Computed values

formula	symmetry	theory	result
cubic GeTe	Fm-3m	optB86b-vdW	volume of the conventional unit cell (Z = 4) 212.7 Å³
YTiIr2	Fm-3m	r²SCAN	volume of the conventional unit cell 278.4 Å³; number of atoms in the cell 16; volume per atom 17.40 Å³
Au₄SrSb₄	I4/m	HSE06	volume of the conventional unit cell 501.5 Å³; number of formula units Z 2
fcc Co	-	PBE	volume of the conventional unit cell 43.79 Å³; number of atoms in the cell 4
Al₂V₃Nb₃	I4mm	LDA	volume of the conventional unit cell 239.9 Å³; number of atoms in the cell 16; volume per atom 15.00 Å³
AuCoP	P4/nmm	LDA	volume of the conventional unit cell 79.59 Å³; number of formula units Z 2
NaLiCrO3	P1	PBE+U	volume of the conventional unit cell (Z = 2) 119.4 Å³
Ag₃NaI₄	P-43m	PET-OMat-S (machine-learned potential)	volume of the conventional unit cell (Z = 1) 307.7 Å³
AlB2-type Zn₂Sc	-	r²SCAN	volume of the conventional unit cell (3 atoms) 51.30 Å³
GaCo₅B₂	I4/mcm	r²SCAN	volume of the conventional unit cell (32 atoms) 307.2 Å³
GaCu₃	Pm-3m	PET-MAD-S 1.6 (machine-learned potential)	volume of the conventional unit cell (4 atoms) 48.56 Å³
Tl₅Ca₆	Immm	r2SCAN+rVV10	volume of the conventional unit cell (Z = 2) 664.6 Å³; volume per atom 30.21 Å³